Simulation summary

Compound; Space group; Method; Result
GaRuF6; R-3; r2SCAN; "E_hull 30 meV atom⁻¹; E_coh 4.15 eV atom⁻¹; mass per unit volume 4.97 g/cc"
trigonal InVSbF₆; P3, no. 143; r2SCAN+U+rVV10; "E_hull 248 meV atom⁻¹; mass per unit volume 4.59 g/cc; formation energy E_f calculated with spin–orbit coupling (SOC) -2.415 eV atom⁻¹"
cubic KSrFeAmO₆; F4̄3m, no. 216; r2SCAN+U; "E_hull 45 meV atom⁻¹; mass per unit volume 6.49 g/cc; formation energy E_f calculated with spin–orbit coupling (SOC) -2.405 eV atom⁻¹"
Fe2CrTi3(PO4)6; P1; r2SCAN+U; "E_hull 4 meV atom⁻¹; mass per unit volume 3.32 g/cc"
monoclinic Bi₂MnTiO₆; Pm, no. 6; r2SCAN+U; "E_hull 37 meV atom⁻¹; mass per unit volume 7.08 g/cc; formation energy E_f calculated with spin–orbit coupling (SOC) -1.984 eV atom⁻¹"
monoclinic Rb₃AuCl₆; P2₁/c, no. 14; r2SCAN+rVV10; "E_hull 19 meV atom⁻¹; E_coh 3.02 eV atom⁻¹; mass per unit volume 3.69 g/cc; formation energy E_f calculated with spin–orbit coupling (SOC) -1.609 eV atom⁻¹"
tetragonal CsBa₂Al₂F₁₁; I4/mmm, no. 139; r2SCAN; "E_hull 0.0 meV atom⁻¹; E_coh 5.31 eV atom⁻¹; mass per unit volume 4.27 g/cc"
tetragonal Pd₂SI₂; I4₁/amd, no. 141; r2SCAN+rVV10; "E_hull 44 meV atom⁻¹; E_coh 3.28 eV atom⁻¹; mass per unit volume 5.56 g/cc; formation energy E_f calculated with spin–orbit coupling (SOC) -0.299 eV atom⁻¹"
trigonal CsMgMoCl₆; P312, no. 149; r2SCAN+U+rVV10; "E_hull 29 meV atom⁻¹; mass per unit volume 2.78 g/cc"
Pb2CdPuO6; C2/m; r2SCAN; "E_hull 48 meV atom⁻¹; E_coh 4.54 eV atom⁻¹; mass per unit volume 9.28 g/cc; formation energy E_f calculated with spin–orbit coupling (SOC) -1.831 eV atom⁻¹"